compound & symmetry & method & electron DOS effective mass [mₑ] & electron effective density of states (Nc) at room temperature [per cm³] & energy separation to the next conduction band [eV] & hole eff. mass [mₑ] & density-of-states mass md* for holes [mₑ] & Nv at room temperature [per cm³] \\
\hline
Li2Ca2US6 & C2/m & DFT (r2SCAN) & 29 & 3.9e+21 & 0.32 & 2.1 & 2.8 & 1.2e+20 \\